Zn5CdB2P2O14 (space group No. 1) | r²SCAN | volume of the unit cell: 270.1 Å³ | number of formula units Z: 1
GaV4S8 (space group F-43m) | B3LYP | unit-cell volume (52 atoms): 1014 Å³
CsFe2P2 (space group I4/mmm) | GGA-PBEsol | unit cell volume (10 atoms): 196.9 Å³
Co2PtNi (space group No. 12) | GGA-PBEsol | cell volume V (Z = 2): 93.89 Å³
Na2FeF6 (space group No. 136) | r²SCAN+U | unit cell volume (18 atoms): 238.3 Å³
Cu2Pd4AuSn (space group No. 38) | GGA-PBEsol | cell volume: 235.8 Å³ | number of formula units Z: 2 | volume per atom: 14.74 Å³
SrMoS3 (space group No. 221) | DFT-LDA | volume of the conventional unit cell: 102.8 Å³ | number of formula units Z: 1
InAlSb2 (space group No. 156) | PET-OMat-S (machine-learned potential) | conventional cell volume: 133.1 Å³ | number of formula units Z: 1
CoNi3Si8 (space group Cmmm) | RPBE | volume of the unit cell: 324.3 Å³ | number of atoms in the cell: 24
YSc2Mg6 (space group No. 191) | r²SCAN | unit-cell volume: 218.8 Å³ | number of formula units Z: 1
Si4GeC3 (space group Pm) | GFN1-xTB (tight binding) | unit cell volume: 113.4 Å³ | number of formula units Z: 1
Sc4InN5 (space group I4/m) | GGA-PBE | volume of the conventional unit cell (20 atoms): 236.8 Å³ | volume per atom: 11.84 Å³
Ti6ZnAs2 (space group No. 189) | r²SCAN | cell volume V (Z = 1): 144.4 Å³ | volume per atom: 16.04 Å³
rubidium hexafluorotantalate (RbTaF6) (space group No. 225) | DFT-LDA | unit-cell volume (32 atoms): 762.8 Å³
CoNiRhPt (space group No. 119) | r²SCAN | unit-cell volume: 103.5 Å³ | number of formula units Z: 2
Sr5PbSe6 (space group P-31m) | GGA-PBEsol | conventional cell volume: 360.7 Å³ | number of atoms in the cell: 12 | volume per atom: 30.06 Å³
Bi2PtO2Se2 (space group No. 71) | HSE06+D3 | volume of the conventional unit cell (14 atoms): 261.0 Å³ | volume per atom: 18.64 Å³
Li2VOsO6 (space group No. 146) | GGA-PBE | conventional cell volume (hexagonal axes, 30 atoms): 294.1 Å³
LaVRu4Ge3 (space group No. 107) | r²SCAN | conventional cell volume (Z = 2): 293.4 Å³ | volume per atom: 16.30 Å³
TiNi4 (space group No. 87) | r²SCAN | cell volume V (10 atoms): 112.9 Å³ | volume per atom: 11.29 Å³
rock-salt europium(II) telluride | r²SCAN+D3 | conventional cell volume (8 atoms): 275.9 Å³
Mg2SeTe (space group P3m1) | GGA-PBEsol | volume of the unit cell: 118.3 Å³ | number of formula units Z: 1
Sc2Sb (space group No. 129) | PET-MAD-S 1.6 (machine-learned potential) | unit cell volume: 139.8 Å³ | number of atoms in the cell: 6 | volume per atom: 23.30 Å³
K3RbF8 (space group No. 71) | HSE | volume of the conventional unit cell (24 atoms): 428.8 Å³ | volume per atom: 17.87 Å³